DFT results

crystal  symmetry  functional  result
Ba$_{2}$Ca$_{6}$Pt  Fm$\bar{3}$m, cubic  r2SCAN  imaginary dielectric function ε$_{2}$ (interband only) at 3 eV 3.9; imaginary dielectric function ε$_{2}$ (interband only) at 5 eV 2.5
Au$_{5}$Ge$_{2}$La$_{4}$  P2/m, monoclinic  r2SCAN  imaginary dielectric function ε$_{2}$ (interband only) at 3 eV 9.6; imaginary dielectric function ε$_{2}$ (interband only) at 5 eV 8.7
MgAg6Au  P4/mmm  r2SCAN  imaginary dielectric function ε$_{2}$ (interband only) at 0.5 eV 106; imaginary dielectric function ε$_{2}$ (interband only) at 0.75 eV 34; imaginary dielectric function ε$_{2}$ (interband only) at 1 eV 14; imaginary dielectric function ε$_{2}$ (interband only) at 1.25 eV 7.1; imaginary dielectric function ε$_{2}$ (interband only) at 1.5 eV 4.2; imaginary dielectric function ε$_{2}$ (interband only) at 2 eV 2.1
Au$_{2}$HfZn  Fm$\bar{3}$m, cubic  r2SCAN  imaginary dielectric function ε$_{2}$ (interband only) at 3 eV 12; imaginary dielectric function ε$_{2}$ (interband only) at 5 eV 9.7